First-principles data

1. trigonal NaTlF$_{4}$ in #152: r²SCAN (remark: signs depend on the cell's orientation) electronic contribution to the Pockels coefficient r$_{11}$ 0.02 pm/V, electronic contribution to the Pockels coefficient r$_{41}$ 0.00 pm/V
2. tetragonal PZT 50/50 in #99: r²SCAN (remark: signs depend on the cell's orientation) electronic contribution to the Pockels coefficient r$_{51}$ 1.38 pm/V, electronic contribution to the Pockels coefficient r$_{13}$ 1.30 pm/V, electronic contribution to the Pockels coefficient r$_{33}$ -0.05 pm/V